DFT results

formula & symmetry & method & remark & result \\
\hline
NaTl2ScCl6 & P21/c & r2SCAN+rVV10 & - & computed band gap 3.81 eV \\
Sc$_{3}$Si$_{5}$ & Fdd2 & r2SCAN & - & computed band gap 0.00 eV \\
Ca$_{2}$IrAu & P4/mmm & r2SCAN & - & interband ε2 (0.5 eV) 43; interband ε2 (0.75 eV) 33; interband ε2 (1 eV) 29; interband ε2 (1.25 eV) 35; interband ε2 (1.5 eV) 29; interband ε2 (2 eV) 14 \\
glassy Se$_{0.79}$Ga$_{0.21}$ & - & r2SCAN+rVV10 & a learned potential made the glass; its conductivities tend to be high & Cahill-Pohl minimum thermal conductivity at 300 K 0.29 W/(m K); Cahill-Pohl minimum thermal conductivity at high temperature 0.30 W/(m K); longitudinal speed of sound 2.38 km/s; transverse speed of sound 1.29 km/s \\